{"compound": "monoclinic GeLi2Se3", "space_group": "Cc", "method": "ensemble Monte Carlo (on r2SCAN's valleys corrected by HSE06)", "remark": "still rising where the simulation ends", "maximum drift velocity of electrons [10⁷ cm/s]": 0.44}
{"compound": "orthorhombic Bi2O9SrTa2", "space_group": "Cmc21", "system": "germanium incorporated on the bismuth sublattice", "method": "the study of a defect (r2SCAN, against HSE06's band edges)", "defect's formation energy in mid-gap, under the growth that favours it [eV]": 1.43}
{"compound": "tetragonal As2RhRuSr", "space_group": "I-4m2", "method": "r²SCAN", "nearest neighbours (Rh–As) [Å]": 2.43, "nearest neighbours (Ru–As) [Å]": 2.43, "nearest neighbours (Sr–As) [Å]": 3.35}
{"compound": "rhombohedral InP3", "space_group": "R-3m", "system": "(01-12) facet, outermost layer 2 P, subsurface P", "method": "r²SCAN", "tensile surface stress averaged over directions [N/m]": 0.6}
{"compound": "monoclinic FeSe4V", "space_group": "Cm", "method": "r2SCAN+rVV10", "states at the Fermi level per eV per atom of its element (Fe 3d)": 0.38, "states at the Fermi level per eV per atom of its element (V 3d)": 0.42, "states at the Fermi level per eV per atom of its element (Se 4p)": 0.21}
{"compound": "orthorhombic Br4Cs6Te", "space_group": "Cmcm", "method": "r2SCAN+rVV10", "field gradient Vzz (Te) [×10²¹ V/m²]": -8.76, "field gradient's asymmetry (Te)": 0.41}
{"compound": "tetragonal TiZn4Zr5", "space_group": "P4/mmm", "method": "HSE", "density of states within about 0.4 eV of the Fermi level [states/eV per atom]": 0.560}
{"compound": "MgZrO3", "space_group": "R3c", "method": "diffusion Monte Carlo on cohesion (with LDA's fixed nodes)", "cohesive energy by diffusion Monte Carlo [eV per atom]": 6.63}